Computed values

Q: What does r²SCAN+D4 give for SrHF (F-43m)?
A: The unit-cell volume is 195.3 Å³ and the number of atoms in the cell is 12.

Task: estimate the PBEsol result for PuSi₃ (P4/mmm).
Answer: unit-cell volume 62.95 Å³ and number of formula units Z 1

Q: What does r2SCAN give for ZnPdScO₄ (C2/c)?
A: The unit-cell volume (Z = 4) is 327.6 Å³.

Q: What does r2SCAN give for Ti₃Pt₂NiAl₃ (P-62m)?
A: The unit-cell volume (9 atoms) is 135.8 Å³.